{"compound": "beta-disilver telluride", "method": "r²SCAN", "rms displacement along one axis at 298 K (Ag) [Å]": 0.161, "rms displacement along one axis at 298 K (Te) [Å]": 0.121}
{"compound": "ordered Ba0.5Ca0.5Al2O4", "space_group": "Imm2", "method": "r²SCAN", "rms displacement along one axis at 298 K (Ba) [Å]": 0.092, "rms displacement along one axis at 298 K (Ca) [Å]": 0.084, "rms displacement along one axis at 298 K (Al) [Å]": 0.068, "rms displacement along one axis at 298 K (O) [Å]": 0.088}
{"compound": "ordered InSb0.25As0.75", "space_group": "P-43m", "method": "r2SCAN+rVV10", "rms displacement along one axis at 298 K (In) [Å]": 0.115, "rms displacement along one axis at 298 K (Sb) [Å]": 0.106, "rms displacement along one axis at 298 K (As) [Å]": 0.105}
{"compound": "As4 Mg1", "space_group": "P4_12_12", "method": "r²SCAN", "rms displacement along one axis at 298 K (Mg) [Å]": 0.123, "rms displacement along one axis at 298 K (As) [Å]": 0.096}
{"compound": "CrTaO4", "space_group": "I41md", "method": "r2SCAN+U", "rms displacement along one axis at 298 K (Cr) [Å]": 0.055, "rms displacement along one axis at 298 K (Ta) [Å]": 0.056, "rms displacement along one axis at 298 K (O) [Å]": 0.069}
{"compound": "spinel dicobalt silicate", "method": "r2SCAN+U", "rms displacement along one axis at 298 K (Co) [Å]": 0.065, "rms displacement along one axis at 298 K (Si) [Å]": 0.056, "rms displacement along one axis at 298 K (O) [Å]": 0.069}
{"compound": "O8 Sn1 V3", "space_group": "P1", "method": "r2SCAN+U", "rms displacement along one axis at 298 K (Sn) [Å]": 0.056, "rms displacement along one axis at 298 K (V) [Å]": 0.058, "rms displacement along one axis at 298 K (O) [Å]": 0.070}
{"compound": "Ag1 Ga1 Mg2 Se4", "space_group": "I-42m", "method": "r2SCAN+rVV10", "rms displacement along one axis at 298 K (Ag) [Å]": 0.172, "rms displacement along one axis at 298 K (Mg) [Å]": 0.128, "rms displacement along one axis at 298 K (Ga) [Å]": 0.112, "rms displacement along one axis at 298 K (Se) [Å]": 0.119}
{"compound": "DyP5", "space_group": "P21/m", "method": "r²SCAN", "rms displacement along one axis at 298 K (Dy) [Å]": 0.079, "rms displacement along one axis at 298 K (P) [Å]": 0.083}
{"compound": "Au3 C6 Cd1 K1 N6", "space_group": "P312", "method": "r²SCAN", "rms displacement along one axis at 298 K (K) [Å]": 0.189, "rms displacement along one axis at 298 K (Cd) [Å]": 0.148, "rms displacement along one axis at 298 K (Au) [Å]": 0.176, "rms displacement along one axis at 298 K (C) [Å]": 0.176, "rms displacement along one axis at 298 K (N) [Å]": 0.189}
{"compound": "SnW2O8", "space_group": "P2/c", "method": "r²SCAN", "rms displacement along one axis at 298 K (Sn) [Å]": 0.067, "rms displacement along one axis at 298 K (W) [Å]": 0.064, "rms displacement along one axis at 298 K (O) [Å]": 0.083}
{"compound": "Ba3PdAl10O20", "space_group": "C2/m", "method": "r²SCAN", "rms displacement along one axis at 298 K (Ba) [Å]": 0.090, "rms displacement along one axis at 298 K (Pd) [Å]": 0.052, "rms displacement along one axis at 298 K (Al) [Å]": 0.064, "rms displacement along one axis at 298 K (O) [Å]": 0.082}
{"compound": "HfZrN2", "space_group": "P63/mmc", "method": "r²SCAN", "rms displacement along one axis at 298 K (Hf) [Å]": 0.051, "rms displacement along one axis at 298 K (Zr) [Å]": 0.046, "rms displacement along one axis at 298 K (N) [Å]": 0.058}
{"compound": "gallium(III) arsenate (GaAsO4)", "space_group": "I4_1md", "method": "r²SCAN", "rms displacement along one axis at 298 K (Ga) [Å]": 0.059, "rms displacement along one axis at 298 K (As) [Å]": 0.055, "rms displacement along one axis at 298 K (O) [Å]": 0.067}
{"compound": "double perovskite Sr2CaMoO6", "method": "r²SCAN", "rms displacement along one axis at 298 K (Sr) [Å]": 0.092, "rms displacement along one axis at 298 K (Ca) [Å]": 0.073, "rms displacement along one axis at 298 K (Mo) [Å]": 0.062, "rms displacement along one axis at 298 K (O) [Å]": 0.096}
{"compound": "kyawthuite (bismuth antimonate)", "space_group": "C2/c", "method": "r²SCAN", "rms displacement along one axis at 298 K (Bi) [Å]": 0.082, "rms displacement along one axis at 298 K (Sb) [Å]": 0.060, "rms displacement along one axis at 298 K (O) [Å]": 0.081}
{"compound": "Ca5SnS6", "space_group": "C2/m", "method": "r²SCAN", "rms displacement along one axis at 298 K (Ca) [Å]": 0.094, "rms displacement along one axis at 298 K (Sn) [Å]": 0.107, "rms displacement along one axis at 298 K (S) [Å]": 0.094}
{"compound": "Se8 Si1 V4", "space_group": "F-43m", "method": "r²SCAN", "rms displacement along one axis at 298 K (V) [Å]": 0.087, "rms displacement along one axis at 298 K (Si) [Å]": 0.079, "rms displacement along one axis at 298 K (Se) [Å]": 0.085}
{"compound": "MgAl2Se4", "space_group": "I-42m", "method": "r2SCAN+rVV10", "rms displacement along one axis at 298 K (Mg) [Å]": 0.117, "rms displacement along one axis at 298 K (Al) [Å]": 0.103, "rms displacement along one axis at 298 K (Se) [Å]": 0.104}
{"compound": "As2 Au3 K3", "space_group": "R-3m", "method": "r2SCAN+rVV10", "rms displacement along one axis at 298 K (K) [Å]": 0.167, "rms displacement along one axis at 298 K (Au) [Å]": 0.141, "rms displacement along one axis at 298 K (As) [Å]": 0.131}
{"compound": "Bi1 Si1 Te3", "space_group": "R-3", "method": "r2SCAN+rVV10", "rms displacement along one axis at 298 K (Bi) [Å]": 0.140, "rms displacement along one axis at 298 K (Si) [Å]": 0.125, "rms displacement along one axis at 298 K (Te) [Å]": 0.133}
{"compound": "Mn1 Sn2 Te4", "space_group": "C2/m", "method": "r2SCAN+rVV10", "rms displacement along one axis at 298 K (Mn) [Å]": 0.137, "rms displacement along one axis at 298 K (Sn) [Å]": 0.135, "rms displacement along one axis at 298 K (Te) [Å]": 0.123}
{"compound": "ZrNiGe half-Heusler", "method": "r²SCAN", "rms displacement along one axis at 298 K (Zr) [Å]": 0.061, "rms displacement along one axis at 298 K (Ni) [Å]": 0.066, "rms displacement along one axis at 298 K (Ge) [Å]": 0.065}
{"compound": "Cu2WSe4", "space_group": "I-42m", "method": "r2SCAN+rVV10", "rms displacement along one axis at 298 K (Cu) [Å]": 0.125, "rms displacement along one axis at 298 K (W) [Å]": 0.092, "rms displacement along one axis at 298 K (Se) [Å]": 0.117}